Crystal; Space group; System; Method; Remark; Result; observed
NdCuOTe; P4/nmm; -; r2SCAN + SOC; -; S (undoped, τ ∝ 1/DOS, 900 K) 561 μV K⁻¹; -
orthorhombic europium(II) borohydride; Fdd2; -; r2SCAN meta-GGA; -; volume 10.5 Å^3/atom; -
CsSbO(OH)4; P-1; -; r2SCAN meta-GGA; -; "Cs-projected mean phonon frequency 63 cm^-1; Sb-projected mean phonon frequency 225 cm^-1; O-projected mean phonon frequency 420 cm^-1; H-projected mean phonon frequency 1662 cm^-1"; -
Sc4SeO2; R-3m; -; mBEEF; -; electronic density of states near the Fermi level (within about 0.2 eV) 0.464 states/eV per atom; -
tetragonal Mn-Rh-Ir compound MnRh5Ir2; I4/mmm; -; r2SCAN meta-GGA; -; "unscreened Drude ħω_p 5.62 eV; lowest principal unscreened plasma frequency 4.65 eV; lowest plasmon energy ħω_pl 8.93 eV; −ε_1/ε_2 at 633 nm 0.64; solar absorptance of an opaque sample 22 %; T_lum (film thickness 10 nm) 10 %"; -
triclinic MgCrP2O7; P-1; -; r2SCAN+U; -; energy offset ΔE to the next same-spin valence band 0.50 eV; -
zinc-blende GaSb; F-43m; Be on Ga's site next to Zn on Ga's site; HSE06 hybrid DFT; -; binding energy E_b (Be_Ga⁻¹ + Zn_Ga⁻¹ → (Be_Ga-Zn_Ga)⁻², positive = bound) -0.23 eV; -
orthorhombic copper magnesium indium sulfide (Cu2MgIn2S5); C222_1; -; r2SCAN+rVV10; -; volume 21.2 Å^3/atom; -
rhombohedral nickel cobalt gallium oxide (Ni2CoGaO6); R3; (0001) plane strained biaxially by +2%; r2SCAN meta-GGA; -; volume 9.2 Å^3/atom; -
cubic zirconium manganese cobalt germanide (ZrMnCoGe); F-43m; -; GAM; -; softest optical mode frequency at q = 0 (negative if unstable) 216.5 cm^-1; -
tetragonal NaBiWO4(SeO4); I-4; -; r2SCAN meta-GGA; -; "E_above_hull 0.0 meV atom⁻¹; E_coh 4.68 eV/atom; ρ 6.61 g/cm^3; formation energy per atom including spin-orbit coupling -1.583 eV/atom"; -
rhombohedral bismuth indium selenide (BiInSe2); R3m; mobile electrons; r2SCAN + SOC; The undoped crystal's own electrons and holes change the coefficient by 10 μV/K or more up to 10¹⁸ per cm³ at 300 K, up to 10¹⁹ at 600 K and up to 10²⁰ at 900 K, and the second set's often at heavier doping and lower temperature too. Those values, of which some even have their sign reversed, hang on the gap, and on giving electrons and holes the same relaxation time. r2SCAN usually makes a gap too narrow. HSE06 gives these bands a gap of 0.20 eV; "largest ratio of power factor to scattering time at 300 K 11 ×10¹⁰ W/(m K² s); largest ratio of power factor to scattering time at 600 K 38 ×10¹⁰ W/(m K² s); largest ratio of power factor to scattering time at 900 K 68 ×10¹⁰ W/(m K² s)"; -
triclinic V-Ru-Ir compound VRu2Ir; P1; 193Ir Mössbauer effect; r2SCAN meta-GGA; -; mean IS (vs. metallic Ir) 1.25 mm/s; -
EuMgCdP2; P3m1; -; r2SCAN meta-GGA; -; "saturation magnetization 0.72 T; spin polarisation at the Fermi level 100 %"; -
rhombohedral magnesium copper arsenide (Mg2Cu3As); R-3m; -; DFT (PBEsol); -; softest optical mode frequency at q = 0 (negative if unstable) 85.10 cm^-1; -
rhombohedral In7P2As5; R3m; -; PET-OMAD-S (machine-learned potential); -; "softest optical mode frequency at q = 0 (negative if unstable) 24.95 cm^-1; average κ_L at 300 K 18.13 W/m-K; lattice contribution to the thermal conductivity normal to the c axis at 300 K 18.81 W/m-K; lattice thermal conductivity parallel to c (300 K) 16.77 W/m-K; directionally averaged lattice thermal conductivity at 300 K without isotope scattering 18.16 W/m-K"; -
monoclinic cadmium zinc antimonide (CdZnSb4); P2_1/c; -; strained cells' levels (r2SCAN, without spin-orbit coupling); -; CBM deformation potential E_def 2.5 eV; -
orthorhombic cesium tungstate; Pnma; -; r2SCAN meta-GGA; -; effective mass of electrons 0.56 m_e; -
Pm-3m Ca3PN(110) on F-43m InP(110); -; -; r2SCAN+rVV10 with HSE06 band edges; -; "valence-band offset (Ca3PN minus InP) 0.725 eV; conduction-band offset (Ca3PN minus InP) 0.961 eV"; -
monoclinic NaTl4Br3I2; C2/m; -; DFT (PBEsol); -; "softest optical mode frequency at q = 0 (negative if unstable) 19.66 cm^-1; mean high-frequency relative permittivity 5.152; direction-averaged n(0) 2.270"; -
cubic sodium iodide; Fm-3m; -; revPBE; -; theoretical band gap E_g 3.64 eV; band gap = 5.8 eV
full-Heusler Co2MnAl; -; -; r2SCAN meta-GGA; -; "elastic constant C11 290 GPa; elastic constant C12 152 GPa; elastic constant C44 170 GPa"; -
tetragonal zinc gallium zirconium nitride (ZnGa2ZrN4); I-4; -; evGW@r2SCAN; -; theoretical smallest valence-to-conduction band gap at the same k-point 4.351 eV; -
tetragonal Mg-Y-Sc-Pt compound MgYScPt2; I-4m2; -; DFT (PBEsol); -; softest optical mode frequency at q = 0 (negative if unstable) 70.44 cm^-1; -
tetragonal thallium manganese chloride (Tl3Mn2Cl7); I4/mmm; -; r2SCAN+U+rVV10; -; "manganese electric field gradient (V_zz) -0.79 ×10²¹ V/m²; η of the EFG at Mn 0.00; absolute value of the nuclear quadrupole coupling constant of manganese 6.27 MHz; maximum manganese nuclear quadrupole resonance (NQR) frequency 1.88 MHz"; -
monoclinic yttrium metaphosphate; Cc; p-type conduction; HSE06 + SOC; The holes are so heavy that they may hop rather than move in bands, which the calculation assumes; "thermopower at 900 K for a doping level of 1e+18 cm⁻³ 806 μV K⁻¹; thermopower at 900 K for a doping level of 1e+19 cm⁻³ 608 μV K⁻¹; thermopower at 900 K for a doping level of 1e+20 cm⁻³ 409 μV K⁻¹; thermopower at 900 K for a doping level of 1e+21 cm⁻³ 208 μV K⁻¹"; -
monoclinic C10H8Br2CuN2; C2/c; -; r2SCAN+rVV10; -; "average atomic basin volume of nitrogen from Bader analysis 12.9 Å^3; average atomic basin volume of hydrogen from Bader analysis 6.2 Å^3; average atomic basin volume of copper from Bader analysis 11.9 Å^3; average atomic basin volume of carbon from Bader analysis 10.1 Å^3; average atomic basin volume of bromine from Bader analysis 36.3 Å^3"; -
tetragonal Rb5AuO2Te; P4/mmm; -; HSE06 hybrid DFT; -; theoretical band gap E_g 2.33 eV; -
tetragonal barium palladium platinum antimonide (BaPdPtSb2); I4/mmm; -; r2SCAN+rVV10; -; DOS at E_F with SOC 0.36 per eV per atom; -
kagome-staircase nickel orthovanadate; -; -; PBEsol+DMFT; -; "largest local d moment surviving at long times in the paramagnet 1.841 μ_B; largest instantaneous d-shell magnetic moment 1.890 μ_B"; -
K2S2O6; P321; -; r2SCAN meta-GGA; -; hole effective mass along the c axis 1.0 m_e; -
triclinic sodium copper mercury bromide (Na2CuHgBr6); P1; -; r2SCAN+U+rVV10; -; "copper electric field gradient (V_zz) -9.44 ×10²¹ V/m²; η of the EFG at Cu 0.02; absolute value of the nuclear quadrupole coupling constant of copper 50.2 MHz; maximum copper nuclear quadrupole resonance (NQR) frequency 25.1 MHz"; -